DFT results

According to r2SCAN+rVV10, InSnO3 (P-31m) (-1.6% biaxial strain in the (0001) plane) has a strain energy E_s of 5.487 meV/atom and an average in-plane normal stress (+ tensile, − compressive) of -3.047 GPa.
At the r2SCAN+rVV10 level, BaCeAlS₄ (barium cerium aluminum sulfide) (#11) shows a mean Bader charge on barium atoms of 1.53 e, a mean Bader charge on cerium atoms of 1.92 e, a mean Bader charge on aluminum atoms of 2.35 e and a mean Bader charge on sulfur atoms of -1.45 e.
At the r2SCAN level, intermetallic Mg₅In₅Sn₂ (#12) (remark: metallic, and in good metals electrons carry most of the heat) shows a ratio of bulk modulus to shear modulus of 3.33, a longitudinal wave speed c_L of 3.48 km s⁻¹, a shear sound velocity of 1.61 km s⁻¹, a Debye-averaged speed of sound of 1.82 km s⁻¹, a characteristic Debye temperature Θ of 188 K and a κ_L,min of 0.45 W/m·K.
At the r2SCAN level, Zr₂Hf₂C₂SeS (#156) (ordered, space group P3m1, 5% unlike pairs) shows a mass density of 8.937 g/cc and an average nearest-neighbour interatomic distance of 2.413 Å.
According to r2SCAN, Hf3TaRh2 (P4/mmm) has a DOS(E_F) of 0.57 per eV per atom.
At the r2SCAN level, intermetallic Mg₃Ni₂Ga₉ (#71) shows a plasma frequency ω_p of 5.02 eV, a Fermi velocity v_F (rms) of 8.26 ×10⁵ m/s, a bulk resistivity × electron mean free path of 16.5 ×10⁻¹⁶ Ω m², a lowest Drude plasma frequency of 4.47 eV, a maximum Drude plasma frequency of 5.63 eV and a ρλ product along the best axis of 13.7 ×10⁻¹⁶ Ω m².
According to PBEsol+DMFT, NbRh (Cmmm) has a largest screened d-shell local moment in the paramagnetic phase of 0.140 Bohr magnetons, a largest equal-time local magnetic moment of any d shell of 1.738 Bohr magnetons and a QP mass enhancement of 1.153.
According to r2SCAN, MgZr4 (I4/m) has an E_f of 0.06 eV/atom.
At the HSE06 level, GaAlIn₂P₂Sb₂ (#8) ((010)-plane biaxial strain: -2.4%) shows a length of lattice vector a of 13.81 Å, a unit cell dimension b of 4.303 Å, a unit-cell parameter c of 7.177 Å, a mass density of 4.995 g/cc, an average nearest-neighbour interatomic distance of 2.478 Å and a shortest bond length from Sb to its first coordination sphere of 2.605 Å.
At the HSE06 level, CrI2 (C2/m) shows a theoretical direct band gap of 2.55 eV and a theoretical energy gap including spin-orbit interaction of 2.44 eV.
At the r2SCAN level, Cu₃MgO₆H₆Cl₂ (#164) shows a Cu spin moment of 0.70 Bohr magnetons.
At the r2SCAN with HSE06 band edges level, interstitial Ti in ZnInGaO4 (R3m) (remark: further charges may be stable) shows an unpaired-spin count for q = +4 of 0.00 and an unpaired-spin count for q = +3 of 1.
At the r2SCAN level, Cu₂MoO₅ (copper molybdenum oxide) (#15) shows a K_0 of 85 GPa.
At the r2SCAN level, Zn2SnSiP4 (I-4) shows a maximum longitudinal piezoelectric stress coefficient of 0.02 C/m2, a highest longitudinal piezoelectric charge constant d of 0.2 pC/N, a maximum piezoelectric strain constant in shear of 1.0 pC/N, an abs(d_h) of 0.0 pC/N, a highest longitudinal piezoelectric coefficient g of 2.3 mV m/N and a maximum thickness-mode electromechanical coupling coefficient k_t² of 0.0 %.
At the HSE06 with spin-orbit coupling level, Sr₄Bi₆O₁₉ (strontium bismuth oxide) (#197) shows a theoretical E_g of 1.50 eV.
According to r2SCAN, intermetallic ScMn₅Ga₇ (#44) has a volume scaling exponent of the magnetic moment of 1.33 and a bulk modulus of elasticity of 75.9 GPa.